r2SCAN predicts that CdSbS2Cl (#62) has a high-frequency relative permittivity of 7.07, an ionic permittivity of 24.5, a refraction index of 2.66, an optical birefringence of 0.514, a below-gap reflectance of 0.206 and an α_el of 19.1 Å³ per formula unit.